Computed values

## MgHf2C (11-20) surface (#166), slab thickness = 9.8 Å
TM results
calculated band gap: 0.00 eV

## Cu2NiV3(PO4)6 (#1)
HSE06 results
calculated band gap: 2.26 eV